Simulation summary

r2SCAN predicts that Ba2Cu2P2Te2O13 in C2/c has a molar heat capacity at constant volume at 50 K of 92 J/(mol K), a molar heat capacity at constant volume at 100 K of 193 J/(mol K), a molar heat capacity at constant volume at 200 K of 313 J/(mol K), a molar heat capacity at constant volume at 298 K of 384 J/(mol K), a molar heat capacity at constant volume at 600 K of 472 J/(mol K) and a molar heat capacity at constant volume at 1000 K of 504 J/(mol K).

r2SCAN predicts that SrCa2LaRh intermetallic in P4/mmm has a hull distance of 31 meV atom⁻¹, a cohesive energy of 3.37 eV atom⁻¹, a density of states at the Fermi level of 0.81 per eV per atom, a band-structure Sommerfeld coefficient γ_band of 9.50 mJ/(mol K²) and a density of 3.67 g/cm3.

r2SCAN gives the bismuth rhodium iridium oxide BiRhIrO6 in P4_2nm a hull distance of 91 meV atom⁻¹, a cohesive energy of 4.48 eV atom⁻¹, a density of states at the Fermi level of 0.37 per eV per atom, a band-structure Sommerfeld coefficient γ_band of 7.83 mJ/(mol K²), a density of 9.31 g/cm3 and a formation energy with SOC of -0.893 eV atom⁻¹.

r2SCAN gives the calcium hafnium niobium nitride Ca4HfNb3N8 in R-3m a hull distance of 19 meV atom⁻¹, a cohesive energy of 6.00 eV atom⁻¹, a density of states at the Fermi level of 0.30 per eV per atom, a band-structure Sommerfeld coefficient γ_band of 11.4 mJ/(mol K²), a density of 6.16 g/cm3 and a formation energy with SOC of -1.481 eV atom⁻¹.

PBEsol+DMFT gives NbSn2S2Se4 in P3m1 (-2.4% biaxial strain in the (0001) plane) a γ of 12.519 mJ/(mol K²).

r2SCAN gives L12 Mn3Ir a specific heat c at T = 300 K of 0.269 J/(g K) and an electronic part of the specific heat of 1.2 J/(mol K).

PBEsol+DMFT predicts that the cobalt antimonide Co2Sb3 in R-3c (on the lattice of Mo2Sb3) has a γ of 14.130 mJ/(mol K²).

r2SCAN predicts that the scandium tantalum boride ScTaB4 in P6/mmm has a hull distance of 11 meV atom⁻¹, a cohesive energy of 7.06 eV atom⁻¹, a density of states at the Fermi level of 0.13 per eV per atom, a band-structure Sommerfeld coefficient γ_band of 1.92 mJ/(mol K²), a density of 7.89 g/cm3 and a formation energy with SOC of -0.935 eV atom⁻¹.

r2SCAN predicts that the sodium manganese arsenide Na3MnAs2 in Ibam has a hull distance of 68 meV atom⁻¹, a cohesive energy of 2.58 eV atom⁻¹, a density of states at the Fermi level of 0.22 per eV per atom, a band-structure Sommerfeld coefficient γ_band of 3.06 mJ/(mol K²) and a density of 3.17 g/cm3.

r2SCAN gives CaSc2Mg3 in P4/mmm a hull distance of 40 meV atom⁻¹, a cohesive energy of 2.59 eV atom⁻¹, a density of states at the Fermi level of 0.71 per eV per atom, a band-structure Sommerfeld coefficient γ_band of 10.02 mJ/(mol K²) and a density of 2.18 g/cm3.

r²SCAN+rVV10 predicts that Ga7Te10 in R32 has a molar heat capacity at constant volume at 50 K of 189 J/(mol K), a molar heat capacity at constant volume at 100 K of 314 J/(mol K), a molar heat capacity at constant volume at 200 K of 389 J/(mol K), a molar heat capacity at constant volume at 298 K of 408 J/(mol K), a molar heat capacity at constant volume at 600 K of 420 J/(mol K) and a molar heat capacity at constant volume at 1000 K of 423 J/(mol K).

r2SCAN gives the palladium sulfide Pd16S7 in I-43m a vibrational entropy S_vib at T = 50 K of 99 J/(mol K), a vibrational entropy S_vib at T = 100 K of 285 J/(mol K), a vibrational entropy S_vib at T = 200 K of 582 J/(mol K), a vibrational entropy S_vib at T = 298 K of 787 J/(mol K), a vibrational entropy S_vib at T = 600 K of 1173 J/(mol K) and a vibrational entropy S_vib at T = 1000 K of 1460 J/(mol K).

r²SCAN+rVV10 gives MnPSe3 in R-3 a vibrational entropy S_vib at T = 50 K of 22.5 J/(mol K), a vibrational entropy S_vib at T = 100 K of 64.5 J/(mol K), a vibrational entropy S_vib at T = 200 K of 128.5 J/(mol K), a vibrational entropy S_vib at T = 298 K of 172.5 J/(mol K), a vibrational entropy S_vib at T = 600 K of 255.5 J/(mol K) and a vibrational entropy S_vib at T = 1000 K of 318.0 J/(mol K).

r2SCAN predicts that LaFe2GeSi in I4mm has a hull distance of 72 meV atom⁻¹, a cohesive energy of 4.82 eV atom⁻¹, a density of states at the Fermi level of 0.43 per eV per atom, a band-structure Sommerfeld coefficient γ_band of 5.05 mJ/(mol K²) and a density of 6.58 g/cm3.

r2SCAN gives RbNaTiO3 in C2/c a molar heat capacity at constant volume at 50 K of 27.0 J/(mol K), a molar heat capacity at constant volume at 100 K of 60.0 J/(mol K), a molar heat capacity at constant volume at 200 K of 100.2 J/(mol K), a molar heat capacity at constant volume at 298 K of 120.0 J/(mol K), a molar heat capacity at constant volume at 600 K of 140.4 J/(mol K) and a molar heat capacity at constant volume at 1000 K of 146.4 J/(mol K).

r²SCAN+U+rVV10 predicts that CsV2Cl8 in C2/m has a hull distance of 93 meV atom⁻¹, a density of states at the Fermi level of 0.64 per eV per atom, a band-structure Sommerfeld coefficient γ_band of 16.7 mJ/(mol K²) and a density of 2.49 g/cm3.